| Formula | Symmetry | Case | Method | Result |
|---|---|---|---|---|
| Pb5SnSe6 | Amm2 | ultrathin sheet, number of layers: 2 | rev-vdW-DF2 | cleaving energy 0.47 J m⁻² |
| AgPb(BF4)F2 | P1 | - | r2SCAN+rVV10 shifted to the HSE06 gap | static refractive index n(0) 1.59; electronic dielectric constant 2.52; index of refraction n for 589 nm light 1.61; optical anisotropy Δn in the long-wavelength limit 0.032; birefringence Δn at 589 nm 0.036; ν_d 48 |